Calculated properties

When Cu₃CrS₄ (P4̄3m) is calculated with HSE06, the calculated bandgap Eg for a single spin orientation is 2.82 eV.
We ran HSE06 on KLi₄Pd₃F₁₂ (Im3̄) and found that its calculated bandgap Eg for a single spin orientation is 4.07 eV.
When Tl₃Ce₂PaS₆ (C2/m) is calculated with HSE06, the calculated bandgap Eg for a single spin orientation is 2.85 eV.
We ran HSE06 on HgV₄O₁₀ (C2/m) and found that its calculated bandgap Eg for a single spin orientation is 3.04 eV.
When CuNi₅S₈ (F4̄3m) is calculated with HSE06, the calculated bandgap Eg for a single spin orientation is 1.60 eV.
When CsPb₂MnBr₈ (P1̄) is calculated with HSE06, the calculated bandgap Eg for a single spin orientation is 3.94 eV.
When Ag₂CuNiO₄ (P2/m) is calculated with HSE06, the calculated bandgap Eg for a single spin orientation is 2.86 eV.
When Ca3Mn2V3O12 (Ia-3d) is calculated with HSE06, the calculated bandgap Eg for a single spin orientation is 5.51 eV.